DFT results

* Mg$_5$Ga$_4$Al$_4$ (I4/m): r²SCAN gallium 4s occupation number per atom 1.4, gallium 4s band centre (filled states only, Fermi level at zero) -6.21 eV, gallium 4p occupation number per atom 3.0, gallium 4p band centre (filled states only, Fermi level at zero) -2.89 eV, aluminum 3p occupation number per atom 2.2, aluminum 3p band centre (filled states only, Fermi level at zero) -4.38 eV